Computed values

We ran DFT (r2SCAN) on SmMnSi2 [Cmcm] and found that its largest sphere-integrated spin magnetic moment (4f moments omitted) is 3.10 μB.